Computed values

formula & space group & system & method & remark & result \\
\hline
(001) Ba$_5$Si$_2$N$_6$ surface & P2$_1$2$_1$2$_1$, orthorhombic & outermost layer Ba, subsurface BaN & r2SCAN & The ionisation energy lies outside the usual range, so it may be wrong & Δz of surface Ba (positive away from the slab center) -0.01 angstrom \\
FrHg3Cl7 & C2/m & - & HSE06 & - & calculated E$_{gap}$ 3.5 eV \\